DFT results

Crystal  Space group  Functional  Optical dielectric constant (real part, 633 nm)  Imaginary part of the dielectric function at 633 nm
BaAuGe2  Cmcm  r²SCAN  4.7  13
Pd<sub>3</sub>Pt  No. 139  r²SCAN  -20  20
Sr<sub>3</sub>Al<sub>2</sub>  No. 65  r²SCAN  -3.5  9.7
Ba<sub>2</sub>Pd<sub>3</sub>AuSn<sub>4</sub>  No. 115  r²SCAN  -9.5  12
Y<sub>2</sub>B<sub>3</sub>C  No. 25  r²SCAN  5.8  9.1
Ag<sub>5</sub>Au<sub>6</sub>Al  No. 65  r²SCAN  -15  4.4
Ru2AuZn9  P4/mmm  r²SCAN  -7.8  19
Zr<sub>2</sub>Zn<sub>3</sub>Al<sub>3</sub>  No. 47  r²SCAN  9.7  18
Pd<sub>5</sub>Ag<sub>4</sub>Zn  No. 123  r²SCAN  -5.8  15
AgPd4Se8  F-43m  r²SCAN  3.5  22
TiPd<sub>6</sub>In<sub>5</sub>  No. 65  r²SCAN  -9.4  20
Y5Ir2Zn  I4/mcm  r²SCAN  -5.2  18
Zr<sub>2</sub>Pd<sub>9</sub>Sn  No. 123  r²SCAN  12  33
Ba<sub>2</sub>Rh<sub>2</sub>Sb  No. 15  r²SCAN+rVV10  3.6  18
Sr3Au2Sn3  Cmcm  r²SCAN  4.2  18
LaZn<sub>3</sub>  No. 166  r²SCAN  -9.2  24
Sr<sub>3</sub>CaRh  No. 46  r²SCAN  -4.1  7.8
PtAg<sub>2</sub>Au<sub>4</sub>  No. 12  r²SCAN  -10  14
CuV<sub>4</sub>S<sub>8</sub>  No. 216  r²SCAN  5.1  11
Ca<sub>2</sub>Ag<sub>5</sub>Zn<sub>4</sub>  No. 69  r²SCAN  -17  10
Pd<sub>3</sub>Au<sub>3</sub>InAl<sub>2</sub>  No. 189  r²SCAN  -8.3  18
Ti<sub>2</sub>CSe  No. 160  r²SCAN  3.0  15
SrMgAuGe<sub>2</sub>  No. 119  r²SCAN  1.7  15
Ca2Pd3AuAs4  P-4m2  r²SCAN  -6.3  9.0
MgCoRh2N  P4/mmm  r²SCAN  -8.5  18
Hf4InGaC2  P-6m2  r²SCAN  3.6  20
YTiPd<sub>6</sub>  No. 123  r²SCAN  1.5  43
NaAgCu<sub>2</sub>Se<sub>2</sub>  No. 164  r²SCAN  9.3  2.6
MgZr<sub>5</sub>P<sub>6</sub>  No. 12  r²SCAN  4.1  9.0
NaTlTe<sub>2</sub>  No. 187  r²SCAN+rVV10  0.57  6.0
Sc<sub>3</sub>Cu<sub>2</sub>In  No. 123  r²SCAN  0.71  14
Cu7Al3  C2/m  r²SCAN  -4.3  10